Simulation summary

SevenNet-0 (machine-learned potential) predicts that Ca2 Cr1 O8 W1 [I-4m2, no. 119] has a unit cell volume of 362.3 Å³ and a number of atoms in the cell of 24. EAM (force field) gives Au2 Pd3 [Immm, no. 71] a cell volume V of 156.1 Å³ and a number of atoms in the cell of 10. PET-OMat-S (machine-learned potential) gives PuAl4 [Imma] (remark: not the ground state) a unit cell volume (20 atoms) of 374.2 Å³. r²SCAN+SOC gives B1 In3 N2 P2 [P-4m2, no. 115] a unit cell volume (Z = 1) of 134.1 Å³. r2SCAN predicts that Al1 La1 Zn1 [P4/nmm, no. 129] has a unit cell volume of 140.8 Å³, a number of formula units Z of 2 and a volume per atom of 23.47 Å³. MACE-MPA-0 (machine-learned potential) gives Au2 Ba1 Si1 Te4 [I222, no. 23] a unit cell volume (Z = 2) of 551.4 Å³ and a volume per atom of 34.46 Å³. PBE predicts that As2 Ga3 Sb1 [P3m1, no. 156] has a conventional cell volume of 158.0 Å³, a number of formula units Z of 1 and a volume per atom of 26.34 Å³. HSE06 gives Al4 As7 Ga1 In3 Sb1 [Pm, no. 6] a unit cell volume (16 atoms) of 409.6 Å³. rev-vdW-DF2 gives Mo1 S8 Ta1 Ti2 [Pmm2, no. 25] a volume of the conventional unit cell (12 atoms) of 225.4 Å³ and a volume per atom of 18.78 Å³. PBE+D3 gives lanthanum copper oxyselenide (LaCuOSe) [P4/nmm, no. 129] a unit cell volume of 140.7 Å³, a number of formula units Z of 2 and a volume per atom of 17.59 Å³. r2SCAN predicts that Ge3 Ir1 Y3 [C2/m, no. 12] has a volume of the conventional unit cell (28 atoms) of 595.0 Å³. PET-MAD-S 1.6 (machine-learned potential) predicts that Cu1 La1 P1 [I4_1md, no. 109] has a cell volume of 239.5 Å³, a number of atoms in the cell of 12 and a volume per atom of 19.96 Å³. PET-MAD-S 1.6 (machine-learned potential) gives Cu2 Pt1 [P-3m1, no. 164] a unit cell volume of 39.14 Å³, a number of formula units Z of 1 and a volume per atom of 13.05 Å³. r²SCAN+D3(BJ) gives MgSn5O6 [P4mm] a unit cell volume (Z = 1) of 207.6 Å³. r2SCAN predicts that LaSc19Hf4N24 [I4/mmm] has a unit cell volume (Z = 2) of 1122 Å³ and a volume per atom of 11.69 Å³. SevenNet-0 (machine-learned potential) predicts that Cs2SeI4 [I4/mmm] has a unit cell volume (Z = 2) of 766.1 Å³ and a volume per atom of 54.72 Å³. PBEsol predicts that Ag3 Au1 Mg2 Sr2 Zn2 [C2, no. 5] has a cell volume V of 441.9 Å³ and a number of formula units Z of 2. r2SCAN predicts that W2Ir3Co3 [Pm] has a unit cell volume of 106.1 Å³ and a number of formula units Z of 1. r2SCAN predicts that Sn3 V2 Zr3 [P6_3/mcm, no. 193] has a conventional cell volume (16 atoms) of 326.4 Å³. r²SCAN+SOC predicts that Ca1 N4 Sr7 [R3m, no. 160] has a volume of the conventional unit cell (hexagonal axes, 36 atoms) of 1045 Å³. PBEsol predicts that vacancy-ordered double perovskite cesium hexachlorotellurate(IV) has a cell volume V of 1138 Å³ and a number of atoms in the cell of 36. r2SCAN gives stibiocolumbite (NbSbO4) a unit cell volume (24 atoms) of 327.1 Å³. rev-vdW-DF2 gives Nb1 Se4 W1 [P-6m2, no. 187] a unit cell volume of 130.4 Å³ and a number of formula units Z of 1. MACE-MPA-0 (machine-learned potential) predicts that B2 Ni2 Sc1 [C2/c, no. 15] has a conventional cell volume (20 atoms) of 219.2 Å³.